First-principles data

When Hf6Mo3Tl2In in Cmmm is calculated with r2SCAN meta-GGA, the mean nearest-neighbour (NN) distance of thallium for a coordination number of 14 is 3.228 Å.